Calculated properties

Calculations on Sc2Pd (Pnma) with DFT-r2SCAN yield an E_above_hull of 16 meV atom⁻¹, a cohesion energy of 4.70 eV atom⁻¹, a D(EF) of 1.07 per eV per atom, a Sommerfeld parameter γ from the bare DOS at EF of 7.59 mJ/(mol K²) and a density ρ of 5.31 g cm⁻³. With DFT-r2SCAN, we obtain for Y8IrAu2 (C2/m) an E_above_hull of 46 meV atom⁻¹, a cohesion energy of 4.83 eV atom⁻¹, a D(EF) of 0.54 per eV per atom, a Sommerfeld parameter γ from the bare DOS at EF of 14.1 mJ/(mol K²), a density ρ of 7.32 g cm⁻³ and a formation energy per atom including spin-orbit coupling of -0.575 eV atom⁻¹. Calculations on HoMn6Ge6 (P6/mmm) with DFT-r2SCAN yield an E_above_hull of 23 meV atom⁻¹, a D(EF) of 0.25 per eV per atom, a Sommerfeld parameter γ from the bare DOS at EF of 7.5 mJ/(mol K²), a density ρ of 8.20 g cm⁻³ and a net magnetic moment excluding 4f moments of 0.00 μB per formula unit. Calculations on BaCoNiP2 (I-4m2) with DFT-r2SCAN yield an E_above_hull of 8 meV atom⁻¹, a cohesion energy of 4.50 eV atom⁻¹, a D(EF) of 0.63 per eV per atom, a Sommerfeld parameter γ from the bare DOS at EF of 7.45 mJ/(mol K²) and a density ρ of 5.80 g cm⁻³. With DFT-r2SCAN, we obtain for Ca4IrPt (C2/c) an E_above_hull of 12 meV atom⁻¹, a cohesion energy of 4.11 eV atom⁻¹, a D(EF) of 0.41 per eV per atom, a Sommerfeld parameter γ from the bare DOS at EF of 5.82 mJ/(mol K²), a density ρ of 5.68 g cm⁻³ and a formation energy per atom including spin-orbit coupling of -0.556 eV atom⁻¹. With DFT-r2SCAN, we obtain for Ca5MgZn2 (I4/mcm) an E_above_hull of 5 meV atom⁻¹, a cohesion energy of 2.03 eV atom⁻¹, a D(EF) of 0.88 per eV per atom, a Sommerfeld parameter γ from the bare DOS at EF of 16.64 mJ/(mol K²) and a density ρ of 2.34 g cm⁻³. With DFT-r2SCAN, we obtain for Mg2MoGa3 (Cmcm) an E_above_hull of 0.0 meV atom⁻¹, a cohesion energy of 3.15 eV atom⁻¹, a D(EF) of 0.21 per eV per atom, a Sommerfeld parameter γ from the bare DOS at EF of 3.00 mJ/(mol K²) and a density ρ of 5.61 g cm⁻³. With DFT-r2SCAN, we obtain for CrFeSb (F-43m) an E_above_hull of 182 meV atom⁻¹, a cohesion energy of 3.48 eV atom⁻¹, a D(EF) of 0.63 per eV per atom, a Sommerfeld parameter γ from the bare DOS at EF of 4.41 mJ/(mol K²), a density ρ of 6.95 g cm⁻³ and a formation energy per atom including spin-orbit coupling of 0.087 eV atom⁻¹. Calculations on Y2Zn2In (P4/mbm) with DFT-r2SCAN yield an E_above_hull of 12 meV atom⁻¹, a cohesion energy of 3.23 eV atom⁻¹, a D(EF) of 0.69 per eV per atom, a Sommerfeld parameter γ from the bare DOS at EF of 8.15 mJ/(mol K²) and a density ρ of 6.20 g cm⁻³. With DFT-r2SCAN, we obtain for TiMn3Ir2Al2 (P-4m2) an E_above_hull of 1 meV atom⁻¹, a cohesion energy of 5.12 eV atom⁻¹, a D(EF) of 0.50 per eV per atom, a Sommerfeld parameter γ from the bare DOS at EF of 9.36 mJ/(mol K²), a density ρ of 9.57 g cm⁻³ and a formation energy per atom including spin-orbit coupling of -0.643 eV atom⁻¹. With DFT-r2SCAN, we obtain for SrCa4Zn2 (P2_1/m) an E_above_hull of 50 meV atom⁻¹, a cohesion energy of 1.97 eV atom⁻¹, a D(EF) of 0.76 per eV per atom, a Sommerfeld parameter γ from the bare DOS at EF of 12.53 mJ/(mol K²) and a density ρ of 2.59 g cm⁻³. Calculations on Sc2MgPd4Sn (R-3m) with DFT-r2SCAN yield an E_above_hull of 0.0 meV atom⁻¹, a cohesion energy of 4.54 eV atom⁻¹, a D(EF) of 0.37 per eV per atom, a Sommerfeld parameter γ from the bare DOS at EF of 6.88 mJ/(mol K²), a density ρ of 7.97 g cm⁻³ and a formation energy per atom including spin-orbit coupling of -0.863 eV atom⁻¹.